Calculated properties

formula & symmetry & system & functional & remark & result \\
\hline
MgRhOsO6 & P42nm & 189Os Mössbauer spectrum & r2SCAN meta-GGA & - & Os Mössbauer isomer shift with respect to the ¹⁸⁹Ir source -1.25 mm/s \\
PbS$_2$ (lead(IV) sulfide) & I4/mcm & - & r²SCAN + spin-orbit coupling & The undoped crystal's own electrons and holes change the coefficient by 10 μV/K or more up to 10¹⁸ per cm³ at 300 K, up to 10¹⁹ at 600 K and up to 10¹⁹ at 900 K, and the second set's often at heavier doping and lower temperature too. Those values, of which some even have their sign reversed, hang on the gap, and on giving electrons and holes the same relaxation time. r2SCAN usually makes a gap too narrow. HSE06 gives these bands a gap of 0.25 eV & thermopower of the undoped material at room temperature assuming DOS-proportional scattering 94 uV/K; thermopower of the undoped material at 600 K assuming DOS-proportional scattering 75 uV/K; thermopower of the undoped material at 900 K assuming DOS-proportional scattering 59 uV/K \\